Compound  Space group  System  Method  Remark  net spin moment [Bohr magnetons per atom]
trigonal Cs2LiAlF6  No. 164  -  DFT-HSE06  -  0.0
YNiSi2  Cmcm  -  DFT-PBEsol  -  0.0
rhombohedral Ba3Tm4O9  No. 155  -  DFT-r2SCAN  4f moments left out  0.0
tetragonal RbTaOCl4  No. 75  -  r2SCANh  -  0.0
skutterudite Sn3Ir2Se3  R-3  -  DFT-r2SCAN  -  0.0
defect stannite ZnIn2Se4  I-42m  -  r2SCAN+rVV10  -  0.0
Mg3MnS4  Pm-3m  -  DFT-r2SCAN  -  0.0
hexagonal Li2PdPt  No. 187  -  DFT-r2SCAN  -  0.0
orthorhombic Sr2ZnO3  No. 36  -  DFT-r2SCAN  -  0.0
tetragonal MoIrCo2  No. 123  constrained to the TaIrCo2 lattice  DFT-PBEsol  -  0.2
rhombohedral Ba7Gd2O10  No. 166  -  DFT-r2SCAN  -  0.0
KBi(SeO4)2  R-3  -  DFT-r2SCAN  -  0.0
Y2O2Se  P-3m1  -  DFT-r2SCAN  -  0.0
rhombohedral (H3O)CoBr3  No. 161  -  DFT-r2SCAN  -  0.0
tetragonal Mn2Ni3Sb2  No. 122  -  DFT-r2SCAN  -  1.2
BeFeAlO4  Imma  -  r2SCAN+U  -  0.0